DFT results

## K₂MnSnTe₄ (No. 121)
r²SCAN+rVV10 shifted to the HSE06 gap results
no(589 nm): 3.00
index of refraction along c at a wavelength of 589 nm: 3.73

## PbSi₃CGe₃ (No. 38), +2.25% biaxial strain in the (010) plane, other dimensions held
hybrid DFT (HSE06) results
calculated band-gap energy: 0.0 eV

## CuMnBr₄ (No. 82), wavelength: 270
HSE06 with independent particles results
optical absorption coefficient at 270 nm (HSE06 bands): 3.205 per μm
electronic dielectric constant ε∞ (HSE06, IPA): 3.74

## Ba3Si4P6 (P21/m), self-trapped electron
DFT (r2SCAN) results
remark: no self-trapped carrier was found
polaron self-trapping energy: 0.00 eV

## Sc₃AgAl (No. 63)
DFT (r2SCAN) results
worst-axis resistivity scaling figure of merit ρ0 × λ: 37.6 ×10⁻¹⁶ Ω m²
transport spin polarization: -6 %

## Ra₃CoO₅ (No. 140)
r²SCAN+U shifted to the HSE06 gap results
calculated energy difference ΔE (absorption onset minus band gap): 0.26 eV
energy at which direct absorption first reaches 10 per micrometre: 3.19 eV
α at 589 nm (direct transitions only): 0.22 per μm
photovoltaic efficiency limit of a 0.5 μm film from direct optical transitions: 15.6 %

## Mg2SiSe4 (Pnma), interstitial H
hybrid DFT (HSE06) results
(-/+) defect level above the top of the valence band: 1.67 eV
(-/+) defect level below the bottom of the conduction band: 1.40 eV

## CaBi₂ZrO₆ (No. 148)
DFT (PBEsol) results
remark: without LO-TO splitting
highest phonon wavenumber at q = 0 (without LO–TO splitting): 649 cm^-1